Simulation summary

Fe2Ba4S4I5 (I4/m)
functional: r²SCAN+rVV10
total spin moment: 0.00 μB/formula unit

FeCu2RbF6 (Fm-3m)
functional: r2SCAN meta-GGA
remark: another spin order may be lower
total spin moment: 5.0 μB/formula unit